Task: estimate the r2SCAN meta-GGA result for RhIrB2O6 (R-3).
Answer: asymmetry parameter of the electric field gradient at Rh 0.00 and asymmetry parameter of the electric field gradient at B 0.00

Task: estimate the GGA-PBEsol result for Ru4YB4 (I41/acd).
Answer: electron-phonon coupling parameter λep 0.69, share of the total EPC constant due to the three lowest-frequency phonon branches 6 %, critical temperature for superconductivity 6.3 K, Tc (anisotropic) 7.7 K, critical temperature Tc estimated with McMillan's equation 7.2 K and Tc^AD 7.4 K
In experiments on it, the superconducting temperature is 1.4 K (tI72 (B4LuRu4 type)).

Q: What does HSE06 hybrid DFT give for Ag3InP2O8 (C2/m)?
A: The calculated direct gap Eg^dir is 3.37 eV.

Q: What does r2SCAN meta-GGA give for indium suboxide (Pa-3)?
A: The average screening-induced shift of the oxygen 1s level is -0.13 eV.